Simulation summary

crystal	symmetry	method	result
NbTa<sub>2</sub>Se<sub>4</sub>S<sub>2</sub>	P3m1	r2SCAN+rVV10	V<sub>zz</sub>(Nb) -7.10 ×10²¹ V/m²; electric field gradient asymmetry η at the niobium nucleus 0.00; unsigned quadrupole coupling constant (QCC) of Nb 54.9 MHz; max. NQR freq. (Nb) 9.16 MHz
K2NaAlBi2	Ibam	r2SCAN+rVV10	V<sub>zz</sub>(K) -1.02 ×10²¹ V/m²; electric field gradient asymmetry η at the potassium nucleus 0.03; unsigned quadrupole coupling constant (QCC) of K 1.49 MHz; max. NQR freq. (K) 0.746 MHz; V<sub>zz</sub>(Na) 0.65 ×10²¹ V/m²; electric field gradient asymmetry η at the sodium nucleus 0.16
potassium mercury chromium chloride KHgCrCl<sub>6</sub>	P-31c	r2SCAN+U+rVV10	V<sub>zz</sub>(Cl) -11.1 ×10²¹ V/m²; electric field gradient asymmetry η at the chlorine nucleus 0.80; unsigned quadrupole coupling constant (QCC) of Cl 21.9 MHz; max. NQR freq. (Cl) 12.0 MHz
Hf-Ir-Au compound HfIrAu	I4mm	r2SCAN	V<sub>zz</sub>(Hf) 7.29 ×10²¹ V/m²; electric field gradient asymmetry η at the hafnium nucleus 0.00; unsigned quadrupole coupling constant (QCC) of Hf 594 MHz; max. NQR freq. (Hf) 127 MHz
NdPdGa	Pnma	r2SCAN	V<sub>zz</sub>(Pd) 12.0 ×10²¹ V/m²; electric field gradient asymmetry η at the palladium nucleus 0.15; unsigned quadrupole coupling constant (QCC) of Pd 192 MHz; max. NQR freq. (Pd) 57.3 MHz; V<sub>zz</sub>(Ga) 5.15 ×10²¹ V/m²; electric field gradient asymmetry η at the gallium nucleus 0.36
Sr2Pd3CuGe4	P-4m2	r2SCAN	V<sub>zz</sub>(Sr) -1.09 ×10²¹ V/m²; electric field gradient asymmetry η at the strontium nucleus 0.72; unsigned quadrupole coupling constant (QCC) of Sr 8.06 MHz; max. NQR freq. (Sr) 1.28 MHz; V<sub>zz</sub>(Cu) 0.68 ×10²¹ V/m²; electric field gradient asymmetry η at the copper nucleus 0.00
magnesium iridium germanide MgIr<sub>2</sub>Ge<sub>2</sub>	P4/nmm	r2SCAN	V<sub>zz</sub>(Mg) 0.23 ×10²¹ V/m²; electric field gradient asymmetry η at the magnesium nucleus 0.00; unsigned quadrupole coupling constant (QCC) of Mg 1.08 MHz; max. NQR freq. (Mg) 0.325 MHz
Fe-Zn-Al compound Fe<sub>3</sub>ZnAl<sub>4</sub>	P4/mmm	r2SCAN	V<sub>zz</sub>(Zn) 3.43 ×10²¹ V/m²; electric field gradient asymmetry η at the zinc nucleus 0.00; unsigned quadrupole coupling constant (QCC) of Zn 10.1 MHz; max. NQR freq. (Zn) 3.04 MHz; V<sub>zz</sub>(Al) 0.64 ×10²¹ V/m²; electric field gradient asymmetry η at the aluminum nucleus 0.79